Simulation summary

Calculations on Ag₃SeF (R3, #146) with r2SCAN meta-GGA yield a unit-cell volume (hexagonal axes) of 303.3 Å³ and a number of atoms in the cell of 15.

With r2SCAN meta-GGA, we obtain for LiRhAl2 (Fm-3m) a volume of the unit cell of 215.3 Å³, a number of formula units Z of 4 and a volume per atom of 13.46 Å³.

With BLYP, we obtain for In₄P₂AsSb (Pmm2, #25) a unit cell volume (8 atoms) of 252.0 Å³.

Calculations on In₄P₃As (Pmm2, #25) with GFN1-xTB (tight binding) yield a volume of the unit cell of 215.4 Å³, a number of formula units Z of 1 and a volume per atom of 26.93 Å³.

Calculations on Sc₄CS₂ (Cmmm, #65) with HSE03 yield a unit-cell volume (Z = 2) of 255.5 Å³.

Calculations on AuGaSTe (R3m, #160) with PBE+D3(BJ) yield a cell volume V (hexagonal axes) of 305.5 Å³ and a number of formula units Z of 3.

With GGA-PBEsol, we obtain for PtRu2 (P-3m1) a unit cell volume (3 atoms) of 41.81 Å³ and a volume per atom of 13.94 Å³.

With r2SCAN+rVV10, we obtain for double perovskite Ba₂TmNbO₆ a volume of the unit cell (Z = 4) of 586.4 Å³.

With MACE-MPA-0 (machine-learned potential), we obtain for SnGe₃Si₂N₈ (Pm, #6) a volume of the conventional unit cell of 176.2 Å³ and a number of atoms in the cell of 14.

Calculations on AgCuHgSnTe₄ (I4̄, #82) with r2SCAN meta-GGA yield a unit cell volume (16 atoms) of 512.5 Å³.

Calculations on PoGa2Se4 (I4/m) with GGA-PBEsol yield a conventional cell volume (14 atoms) of 362.1 Å³.

With GGA-PBEsol, we obtain for Ga3PAsSb (Imm2) a unit cell volume of 283.1 Å³ and a number of atoms in the cell of 12.

Calculations on Mn₂FePtNi₁₂ intermetallic (Pmmm, #47) with MACE-MPA-0 (machine-learned potential) yield a unit-cell volume of 185.0 Å³ and a number of formula units Z of 1.

With r2SCAN meta-GGA, we obtain for Rb₂BeH₄ (rubidium beryllium hydride) (Pnma, #62) a cell volume V (Z = 4) of 462.8 Å³.

Calculations on KCuNbN2 (P-4m2) with GGA-PBEsol yield a volume of the conventional unit cell (Z = 1) of 83.76 Å³ and a volume per atom of 16.75 Å³.

With r2SCAN meta-GGA, we obtain for Ti₂VRh₃As₃ (titanium vanadium rhodium arsenide) (Imm2, #44) a unit-cell volume of 298.4 Å³, a number of formula units Z of 2 and a volume per atom of 16.58 Å³.

Calculations on KNa₄I₅ (potassium sodium iodide) (Immm, #71) with PET-OMat-S (machine-learned potential) yield a volume of the conventional unit cell of 744.1 Å³, a number of formula units Z of 2 and a volume per atom of 37.20 Å³.

Calculations on SrAuSi₃ (strontium gold silicide) (I4mm, #107) with SCAN yield a unit cell volume (10 atoms) of 189.0 Å³ and a volume per atom of 18.90 Å³.

With r2SCAN+D3(BJ), we obtain for Ca₄AsSe₂Cl (I4/mmm, #139) a volume of the conventional unit cell of 408.0 Å³ and a number of formula units Z of 2.

Calculations on carborundum (SiC) (Cm, #8) with r2SCAN meta-GGA yield a volume of the unit cell of 212.9 Å³, a number of atoms in the cell of 20 and a volume per atom of 10.65 Å³.

With EAM (force field), we obtain for Ta₃Pd intermetallic (Pm3̄n, #223) a unit cell volume of 146.7 Å³, a number of formula units Z of 2 and a volume per atom of 18.34 Å³.

With r2SCAN+D3(BJ), we obtain for Cs2HfCl4Br2 (C2/m) a volume of the conventional unit cell (Z = 2) of 574.3 Å³ and a volume per atom of 31.91 Å³.

With r2SCAN meta-GGA, we obtain for WMo₂C₃ (tungsten molybdenum carbide) (P6̄m2, #187) a volume of the unit cell (6 atoms) of 62.44 Å³.

Calculations on CsBaAs (cesium barium arsenide) (P4/nmm, #129) with GGA-PBE yield a conventional cell volume (6 atoms) of 280.1 Å³ and a volume per atom of 46.68 Å³.